## Ag2ZnGa (Cmmm)
GGA-PBEsol results
unit cell volume (Z = 2): 126.4 Å³
volume per atom: 15.80 Å³

## orthorhombic Zr<sub>4</sub>N<sub>4</sub>BrClI<sub>2</sub> (Fmm2)
HSE06+D3 results
cell volume (48 atoms): 1100 Å³

## trigonal PbAu<sub>2</sub>ZnGa (P3m1)
HSE06 results
volume of the unit cell (Z = 1): 110.7 Å³

## trigonal Sn<sub>2</sub>Ta<sub>2</sub>SSe<sub>7</sub> (P3m1)
r2SCAN+D3(BJ) results
volume of the unit cell: 286.0 Å³
number of atoms in the cell: 12
volume per atom: 23.83 Å³

## orthorhombic Sc<sub>2</sub>SnS<sub>4</sub> (Pnma)
r²SCAN results
unit-cell volume (Z = 4): 604.2 Å³
volume per atom: 21.58 Å³

## LiNiRuO4 (C2)
r2SCAN+U results
unit cell volume (Z = 4): 290.6 Å³
volume per atom: 10.38 Å³

## orthorhombic VW<sub>2</sub>Si<sub>6</sub> (Immm)
GGA-PBEsol results
cell volume: 236.8 Å³
number of formula units Z: 2

## trigonal Zr<sub>3</sub>SeS<sub>5</sub> (P31m)
r2SCAN+rVV10 results
cell volume: 210.4 Å³
number of formula units Z: 1

## Hf2Mn3Ga (R-3m)
r²SCAN results
conventional cell volume (hexagonal axes): 292.0 Å³
number of formula units Z: 3

## orthorhombic Ba<sub>2</sub>PdH<sub>4</sub> (Pnma)
r2SCAN+rVV10 results
cell volume V (28 atoms): 464.0 Å³

## triclinic ZnHf<sub>2</sub>Zr<sub>3</sub>Ta<sub>2</sub>O<sub>16</sub> (P-1)
r²SCAN results
cell volume V (Z = 2): 521.8 Å³
volume per atom: 10.87 Å³

## LaY2Sc3O9 (Cm)
MACE-MPA-0 (machine-learned potential) results
volume of the unit cell (Z = 2): 396.6 Å³